With GGA-PBEsol, we obtain for Ni<sub>4</sub>PdAg<sub>3</sub> (No. 69) a unit cell volume (32 atoms) of 423.3 Å³. Calculations on Li3PO4 (P-43m) with r²SCAN yield a cell volume of 121.5 Å³, a number of formula units Z of 1 and a volume per atom of 15.19 Å³. With r2SCAN+rVV10, we obtain for Zr<sub>2</sub>Fe<sub>3</sub>Ni (No. 166) (remark: not the ground state) a cell volume (hexagonal axes) of 261.0 Å³ and a number of atoms in the cell of 18. With CHGNet 0.3.0 (machine-learned potential), we obtain for K2UO4 (I4/mmm) a unit cell volume (14 atoms) of 255.0 Å³ and a volume per atom of 18.21 Å³.